Computed values

PBEsol gives ZrTiAl6 [P4/mmm] a cell volume of 131.4 Å³, a number of formula units Z of 1 and a volume per atom of 16.43 Å³.
optPBE-vdW gives InGaTe2I2 [P1] a cell volume of 238.2 Å³ and a number of atoms in the cell of 6.
r2SCAN+D4 predicts that TaCCl [Pmmn] has a cell volume of 111.8 Å³ and a number of formula units Z of 2.
PBEsol gives CuRh₂Co₂B₂ [Cmmm] a cell volume of 139.7 Å³, a number of formula units Z of 2 and a volume per atom of 9.980 Å³.
PBEsol gives Ti₃GeTe₈ [P2] a cell volume (12 atoms) of 320.8 Å³.
PBEsol predicts that ZnBe₃Te₄ [P4̄3m] has a cell volume of 188.2 Å³, a number of atoms in the cell of 8 and a volume per atom of 23.52 Å³.
PBE predicts that SnSiO₄ [P3̄m1] has a cell volume of 267.9 Å³ and a number of formula units Z of 2.
PET-MAD-S 1.6 (machine-learned potential) predicts that GaPtLaMg₂ [I4mm] has a cell volume (Z = 2) of 220.8 Å³.
r2SCAN gives ZnCu₂Ti [Fm3̄m] a cell volume (Z = 4) of 208.9 Å³.
r2SCAN+rVV10 gives CdGa2SiAs4 [I-4] a cell volume (Z = 2) of 370.1 Å³ and a volume per atom of 23.13 Å³.
PBEsol+D3 predicts that cubic InN has a cell volume of 121.9 Å³, a number of atoms in the cell of 8 and a volume per atom of 15.24 Å³.
r2SCAN gives wurtzite InP [P6₃mc] a cell volume (Z = 2) of 103.0 Å³.